* Mg2ZrZn in Pmmm: r2SCAN volume of the conventional unit cell (4 atoms) 78.60 Å³
* tetragonal Au6AlBi in P4/mmm: r2SCAN unit cell volume (8 atoms) 161.1 Å³
* BaZn2Ga3 in P6/mmm: r2SCAN conventional cell volume 123.8 Å³, number of formula units Z 1
* orthorhombic AuTe2Cl in Cmcm: r2SCAN volume of the conventional unit cell (Z = 4) 438.6 Å³, volume per atom 27.41 Å³
* monoclinic LiMgCl2Br in P21/m: r2SCAN+rVV10 volume of the conventional unit cell (10 atoms) 217.8 Å³, volume per atom 21.79 Å³
* Sn4GeTe5 in I4: PET-OMat-S (machine-learned potential) volume of the conventional unit cell (20 atoms) 642.6 Å³, volume per atom 32.13 Å³
* cubic Ga4BiAs3 in P-43m: HSE06+D3 volume of the unit cell 191.8 Å³, number of atoms in the cell 8
* tetragonal Y2O2Se in I4/mmm: r2SCAN conventional cell volume (10 atoms) 176.3 Å³
* trigonal Mg2ZnO3 in P-3m1: PBEsol volume of the conventional unit cell (6 atoms) 56.83 Å³, volume per atom 9.471 Å³
* LaRhB in Cmmm: r2SCAN volume of the conventional unit cell 654.8 Å³, number of atoms in the cell 36
* tetragonal Pd8Ga in I4/mmm: r2SCAN unit-cell volume 265.7 Å³, number of atoms in the cell 18
* hexagonal SrPdP in P-6m2: SevenNet-0 (machine-learned potential) unit cell volume 66.80 Å³, number of formula units Z 1